DFT results

r²SCAN+rVV10 gives Cmcm HfSi2(001) on Pnma ScAlO3(001) a d_min (film–substrate) of 1.75 angstrom and an interfacial dipole of 1.04 eV.

r²SCAN+rVV10 predicts that I4/mmm In(101) on P-4m2 InGaAs2(112) [zincblende (110)] has a d_min (film–substrate) of 2.70 angstrom and an interfacial dipole of -0.69 eV.

r²SCAN+rVV10 gives Fm-3m Cu(111) on I-42d CuGaSe2(101) a d_min (film–substrate) of 2.29 angstrom and an interfacial dipole of -0.0720 eV.

r²SCAN+rVV10 gives orthorhombic AuSn4(001) deposited on zircon-type ZrSiO4(100) a d_min (film–substrate) of 2.25 angstrom and an interfacial dipole of -0.16 eV.